First-principles data

CuMg2O3 (C2/m) was studied in r2SCAN, where its energy of formation equals -2.18 eV per atom.
the RbCaBr3(010) surface (Pnma) (terminated by a half layer of RbBr over Br, from the bulk band edges) was studied in HSE06, where its surface ionization energy equals 7.13 eV.
SrY4Se5 (C2/m) was studied in r²SCAN+rVV10, where its interband ε2 (0.5 eV) equals 58, its interband ε2 (0.75 eV) equals 40, its interband ε2 (1 eV) equals 24, its interband ε2 (1.25 eV) equals 9.4, its interband ε2 (1.5 eV) equals 5.2 and its interband ε2 (2 eV) equals 2.3.
Within r2SCAN, BaCa(SO4)2 (P-3m1) is found to have an energy of formation of -2.38 eV per atom.
Within r2SCAN, ZrAuIn (F-43m) is found to have a bulk over shear modulus of 2.12, a longitudinal sound speed of 4.42 km/s, a transverse sound speed of 2.38 km/s, a mean sound speed of 2.65 km/s, a Debye temperature of 280 K and a minimum lattice thermal conductivity of 0.64 W/(m K).
Within r²SCAN with HSE06 band edges, largely disordered Zr3Cu on ZrO2, with 2 O/nm² at the interface (remark: a learned potential made the glass; doubtful) is found to have a hole barrier of 4.257 eV.
Mo2Ru (P-3m1) was studied in HSE06, where its energy of formation equals 0.20 eV per atom.
Within HSE06, a silicon substitutional on aluminum (Si_Al) in Ga3AlP4 (P-43m) (remark: further charges may be stable) is found to have a transition level above valence band (+1/0) of 2.25 eV and a transition level below conduction band (+1/0) of 0.04 eV.
Rb2PdF3I (Amm2) was studied in PBEsol, where its lowest optical phonon at the zone centre (negative if imaginary) equals 37.35 cm⁻¹.
CaCuGe2O6 (P21/c) was studied in r²SCAN and HSE06, where its highest polar longitudinal frequency equals 885 cm-1.
Within r2SCAN, Mg4Ir (I4/m) is found to have a states at the Fermi level per eV per atom of its element (Ir 5d) of 0.52.
CaSc2Au4Zn (R-3m) was studied in r2SCAN, where its calculated band gap with spin-orbit coupling equals 0.00 eV.
Within HSE06+D3(BJ), I2Br (C2) is found to have a volume of 38.2 Å³ per atom.
Mg5Ga (R32) was studied in MS0, where its volume equals 21.3 Å³ per atom.
Within HSE06, BaCa2Br6 (P-31m) (uniaxially strained by -1.2% along [0001]) is found to have a lowest optical phonon at the zone centre (negative if imaginary) of 26.40 cm⁻¹.
Within HSE06, CsBiCuCl6 (C2) is found to have a sizes of the largest moments within atomic spheres (Cu) of 0.67 μB.
LiIn3As2Se2 (P-4m2) was studied in r²SCAN+rVV10, where its energy of formation equals -0.69 eV per atom.
Ba6GeP2 (C2/m) was studied in r²SCAN+rVV10, where its shear modulus equals 8.5 GPa, its Young's modulus equals 22.4 GPa, its Poisson ratio equals 0.32, its density equals 3.78 g/cm³, its hydrostatic bulk modulus equals 20.4 GPa and its universal anisotropy index equals 0.54.
Ti5Ni3 (P4/mmm) was studied in HSEsol+SOC, where its calculated band gap equals 0.00 eV.
amorphous Si57B36Al7 oxynitride with 23% N was studied in r2SCAN (remark: a learned potential made the glass), where its static dielectric constant equals 4.92.
Within r2SCAN, Li3Bi2PuS6 (C2/m) is found to have a net moment of 0.00 μB per atom.
Within r2SCAN, La14Ru3Pt6 (P3m1) is found to have an electrons per atom (filled shells, La 5d) of 2.1, a band centre from the Fermi level (filled shells, La 5d) of -2.05 eV, an electrons per atom (filled shells, La 4f) of 0.2, a band centre from the Fermi level (filled shells, La 4f) of -2.12 eV, an electrons per atom (filled shells, Ru 4d) of 7.4 and a band centre from the Fermi level (filled shells, Ru 4d) of -2.07 eV.
Within r2SCAN, HfCrAs2 (P-3m1) is found to have a field gradient Vzz (Hf) of -17.2 ×10²¹ V/m², a field gradient's asymmetry (Hf) of 0.00, a quadrupole coupling size (Hf) of 1404 MHz, a highest NQR line (Hf) of 301 MHz, a field gradient Vzz (Cr) of -1.54 ×10²¹ V/m² and a field gradient's asymmetry (Cr) of 0.00.
Within r2SCAN, Er4Co3Ga16 (P4/mmm) is found to have a unscreened plasma energy of free electrons of 2.76 eV, a least unscreened plasma energy over polarisations of 1.59 eV, a lowest plasmon of 14.91 eV, a sunlight absorbed by an opaque piece of 41 %, a daylight through a 10 nm film of 15 % and a width of hyperbolic range of 0.00 eV.
RaLaNiRuO6 (I-4) was studied in r²SCAN+U, where its energy above hull equals 44 meV/atom, its density equals 8.00 g/cm³ and its formation energy with spin-orbit coupling equals -2.291 eV/atom.
the K2Fe(SO4)2·6H2O Tutton salt(001) surface (terminated by H (out of OH2) over H, OH (out of OH2), 2 O, H, K, SO2H, O, H, FeO2, H, O, SO2H, K, H, 2 O, OH2, H, H, OH2 and 2 O, from the bulk band edges) was studied in HSE06, where its surface electron affinity equals 1.10 eV.
Ca2AgSbS4 (P2/m) was studied in PBEsol, where its volume equals 21.6 Å³ per atom.
Within r²SCAN+rVV10, C6H8CuIN2 (P2_1/c) is found to have a mean Bader basin volume (N) of 14.9 Å³, a mean Bader basin volume (H) of 6.9 Å³, a mean Bader basin volume (Cu) of 14.1 Å³, a mean Bader basin volume (C) of 9.6 Å³ and a mean Bader basin volume (I) of 41.5 Å³.
Within HSE06, wolframite-type ZnMoO4 is found to have a calculated smallest direct gap of 3.552 eV. Experimentally, it has a band gap of 3.22 eV (wolframite).
Cs2KGaSb2 (Ibam) was studied in r²SCAN+rVV10, where its energy of formation equals -0.58 eV per atom.
CaPu4O12 (C2/m) was studied in r2SCAN, where its mean electron mass equals 7.50 electron masses.
Within r2SCAN, NiPd2Pt (C2/m) is found to have a magnetisation of 0.42 T and a spin polarisation at Fermi level of -54 %.